- TaNbAs₂O₁₀ (space group Pm): GGA-PBE cell volume 195.6 Å³, number of formula units Z 1
- Zn₂PbSeS₃ (space group Cm): r²SCAN+SOC unit cell volume 334.3 Å³, number of atoms in the cell 14
- CuAu-ordered GaAlAs2 (space group P-4m2): GFN1-xTB (tight binding) unit-cell volume 91.20 Å³, number of formula units Z 1
- ordered SrZr₀.₅Ti₀.₅O₃ (space group Amm2): GGA-PBE unit-cell volume (20 atoms) 268.4 Å³, volume per atom 13.42 Å³
- SrZrPt2 (space group P4/mmm): r2SCAN meta-GGA cell volume V (Z = 1) 87.07 Å³, volume per atom 21.77 Å³
- Pt₂Ni₃B₂ (space group C2/m): MACE-MPA-0 (machine-learned potential) unit-cell volume (14 atoms) 150.0 Å³
- Be₂MnO₃ (space group Imm2): r2SCAN meta-GGA unit cell volume 101.3 Å³, number of atoms in the cell 12
- Ta3Ru8Al (space group R3m): r2SCAN meta-GGA unit-cell volume (hexagonal axes) 546.8 Å³, number of formula units Z 3
- Al2Ga2N2PAs (space group Pm): GGA-PBEsol volume of the unit cell 124.3 Å³, number of formula units Z 1
- CaScCu2Si2 (space group P-3m1): GGA-PBEsol cell volume 102.6 Å³, number of atoms in the cell 6
- TiTa₂W₅ (space group I4/mmm): mBEEF unit cell volume 252.4 Å³, number of atoms in the cell 16, volume per atom 15.78 Å³
- Co3Al3Si4 (space group Im-3m): r2SCAN meta-GGA cell volume 519.2 Å³, number of formula units Z 4
- Zn2CdS2Se (space group Cmc21): r2SCAN meta-GGA cell volume 535.8 Å³, number of formula units Z 4, volume per atom 22.33 Å³
- FeB-type YNi (space group Pnma): GGA-PBE unit cell volume 162.4 Å³, number of atoms in the cell 8
- Mg2Pt2Ga (space group C2/m): PET-OMat-S (machine-learned potential) cell volume (10 atoms) 177.7 Å³
- BeCdSnSiP₄ (space group I4̄): PET-MAD-S 1.6 (machine-learned potential) volume of the unit cell 332.6 Å³, number of atoms in the cell 16, volume per atom 20.79 Å³
- germanium (space group I4̄3m): r²SCAN+rVV10 cell volume V 1140 Å³, number of atoms in the cell 46
- 21R-silicon carbide: GFN1-xTB (tight binding) unit cell volume (hexagonal axes, 42 atoms) 474.0 Å³, volume per atom 11.28 Å³
- Au2ClI (space group R-3m): DFT-LDA unit cell volume (hexagonal axes) 267.0 Å³, number of formula units Z 3
- ZrTaFeAl₃ (space group R3m): PET-OMat-S (machine-learned potential) unit cell volume (hexagonal axes, 18 atoms) 286.0 Å³
- LiK₂BiF₆ (space group R3̄): GGA-PBEsol unit-cell volume (hexagonal axes) 466.5 Å³, number of formula units Z 3
- Se7S (space group I4/mmm): GGA-PBE cell volume V (Z = 2) 352.5 Å³
- Pb₃ZnSSe₃ (space group Amm2): DFT-LDA volume of the unit cell 418.4 Å³, number of formula units Z 2, volume per atom 26.15 Å³
- NaInPo₂ (space group Pna2₁): r²SCAN+rVV10 conventional cell volume 648.6 Å³, number of formula units Z 4
- Bi₂CdS₄ (space group C2/m): r2SCAN meta-GGA volume of the unit cell 703.9 Å³, number of formula units Z 4
- Hf₄Sn₂CN (space group P3̄m1): r2SCAN meta-GGA unit-cell volume (8 atoms) 135.6 Å³
- MgGa₂SiN₄ (space group Pmn2₁): HSE06+D3 unit cell volume (16 atoms) 171.2 Å³, volume per atom 10.70 Å³
- CaSn₂S₃ (space group P3̄m1): r2SCAN meta-GGA unit-cell volume 146.6 Å³, number of formula units Z 1
- K2B4O7 (space group P-1): vdW-DF-cx cell volume (Z = 4) 621.4 Å³, volume per atom 11.95 Å³
- Pb5STe4 (space group I4/mmm): AM05 cell volume 655.2 Å³, number of formula units Z 2
- RbScO₂ (space group P4/nmm): PET-OMAD-S (machine-learned potential) cell volume 138.2 Å³, number of formula units Z 2
- V₃Sb₂ (space group R3̄m): GGA-PBEsol conventional cell volume (hexagonal axes) 520.1 Å³, number of formula units Z 6